Calculated properties

SnFrSe₃ [P1̄]; r2SCAN+rVV10; electric field gradient V_zz at Fr: 11.3 ×10²¹ V/m²; francium electric field gradient (EFG) asymmetry parameter: 0.48; electric field gradient V_zz at Sn: -6.14 ×10²¹ V/m²; tin electric field gradient (EFG) asymmetry parameter: 0.48
Ca2Rh2Ge [C2/c]; r²SCAN; electric field gradient V_zz at Ca: 3.78 ×10²¹ V/m²; calcium electric field gradient (EFG) asymmetry parameter: 0.89; unsigned quadrupole coupling constant (QCC) of Ca: 3.72 MHz; highest ν_NQR(Ca): 0.730 MHz; electric field gradient V_zz at Rh: -10.1 ×10²¹ V/m²; rhodium electric field gradient (EFG) asymmetry parameter: 0.24
PaHI₆ [C2/m]; r2SCAN+rVV10; electric field gradient V_zz at Pa: 21.6 ×10²¹ V/m²; protactinium electric field gradient (EFG) asymmetry parameter: 0.14; electric field gradient V_zz at H: 0.45 ×10²¹ V/m²; hydrogen electric field gradient (EFG) asymmetry parameter: 0.13; unsigned quadrupole coupling constant (QCC) of H: 0.031 MHz; highest ν_NQR(H): 0.024 MHz
ReRaN₃ [C2/c]; r²SCAN; electric field gradient V_zz at Re: 9.28 ×10²¹ V/m²; rhenium electric field gradient (EFG) asymmetry parameter: 0.46; unsigned quadrupole coupling constant (QCC) of Re: 435 MHz; highest ν_NQR(Re): 126 MHz
Al₃FeLa [Pm3̄m]; r²SCAN; electric field gradient V_zz at Al: -4.93 ×10²¹ V/m²; aluminum electric field gradient (EFG) asymmetry parameter: 0.00; unsigned quadrupole coupling constant (QCC) of Al: 17.5 MHz; highest ν_NQR(Al): 5.24 MHz
Ba2ICl3 [P-4m2]; r2SCAN+rVV10; electric field gradient V_zz at Ba: -1.89 ×10²¹ V/m²; barium electric field gradient (EFG) asymmetry parameter: 0.89; unsigned quadrupole coupling constant (QCC) of Ba: 10.8 MHz; highest ν_NQR(Ba): 6.05 MHz; electric field gradient V_zz at I: 3.29 ×10²¹ V/m²; iodine electric field gradient (EFG) asymmetry parameter: 0.00
GaV [P4/mmm]; r²SCAN; electric field gradient V_zz at V: 1.91 ×10²¹ V/m²; vanadium electric field gradient (EFG) asymmetry parameter: 0.00; unsigned quadrupole coupling constant (QCC) of V: 2.40 MHz; highest ν_NQR(V): 0.514 MHz; electric field gradient V_zz at Ga: -6.87 ×10²¹ V/m²; gallium electric field gradient (EFG) asymmetry parameter: 0.00
C₂H₈NO₅P [P2₁/c]; r2SCAN+rVV10; electric field gradient V_zz at P: 3.58 ×10²¹ V/m²; phosphorus electric field gradient (EFG) asymmetry parameter: 0.50; electric field gradient V_zz at N: 0.46 ×10²¹ V/m²; nitrogen electric field gradient (EFG) asymmetry parameter: 0.40; unsigned quadrupole coupling constant (QCC) of N: 0.227 MHz; highest ν_NQR(N): 0.193 MHz
Na2Cr2SbS6 [C2/m]; r²SCAN; electric field gradient V_zz at Na: -0.36 ×10²¹ V/m²; sodium electric field gradient (EFG) asymmetry parameter: 0.24; unsigned quadrupole coupling constant (QCC) of Na: 0.905 MHz; highest ν_NQR(Na): 0.457 MHz; electric field gradient V_zz at Cr: 0.87 ×10²¹ V/m²; chromium electric field gradient (EFG) asymmetry parameter: 0.33
Ca3Ag3SiP2 [P-62m]; r²SCAN; electric field gradient V_zz at Ca: 1.28 ×10²¹ V/m²; calcium electric field gradient (EFG) asymmetry parameter: 0.06; unsigned quadrupole coupling constant (QCC) of Ca: 1.26 MHz; highest ν_NQR(Ca): 0.270 MHz; electric field gradient V_zz at Ag: 1.17 ×10²¹ V/m²; silver electric field gradient (EFG) asymmetry parameter: 0.87
C₁₀H₁₆N₆O₄S [P1̄]; r2SCAN+rVV10; electric field gradient V_zz at S: -1.81 ×10²¹ V/m²; sulfur electric field gradient (EFG) asymmetry parameter: 0.19; unsigned quadrupole coupling constant (QCC) of S: 3.04 MHz; highest ν_NQR(S): 1.53 MHz
Y₈P₃NSe₃ [R3̄m]; r²SCAN; electric field gradient V_zz at Se: 2.63 ×10²¹ V/m²; selenium electric field gradient (EFG) asymmetry parameter: 0.05